{"compound": "KSbS2", "space_group": "C2/c, monoclinic", "method": "GGA-PBE", "formation energy [eV/atom]": -0.76}
{"compound": "Li3Si", "space_group": "C2/m", "method": "GGA-PBE", "formation energy [eV/atom]": -0.23}
{"compound": "ErAlO3", "space_group": "P63/mmc", "method": "r²SCAN", "formation energy [eV/atom]": -3.59}
{"compound": "CeOsGa", "space_group": "P4/nmm, tetragonal", "system": "spin-paired calculation", "method": "r²SCAN", "formation energy [eV/atom]": -0.42}
{"compound": "BaMgGa3", "space_group": "I-4m2, tetragonal", "method": "r²SCAN", "formation energy [eV/atom]": -0.45}
{"compound": "LaTiTaO6", "space_group": "P312, trigonal", "method": "r²SCAN", "formation energy [eV/atom]": -3.47}
{"compound": "Li2Ni3F12", "space_group": "P312, trigonal", "method": "r²SCAN", "formation energy [eV/atom]": -2.17}
{"compound": "LuSbO4", "space_group": "Cmmm", "method": "r²SCAN+rVV10", "formation energy [eV/atom]": -2.60}
{"compound": "HfNbSi", "space_group": "P3m1, trigonal", "method": "PET-MAD-S 1.6 (machine-learned potential)", "formation energy [eV/atom]": -0.19}
{"compound": "CoPt2Ni", "space_group": "Cmmm, orthorhombic", "method": "r²SCAN", "remark": "doubtful: it includes the strain energy of another functional's geometry", "formation energy [eV/atom]": -0.14}
{"compound": "InCl", "space_group": "Pnma", "method": "GGA-PBE", "formation energy [eV/atom]": -0.86, "measured": "InCl (P213): formation enthalpy -186.3 kJ/mol (298 K)"}
{"compound": "Hg4BClF3", "space_group": "Pm, monoclinic", "method": "r²SCAN+rVV10", "formation energy [eV/atom]": -1.44}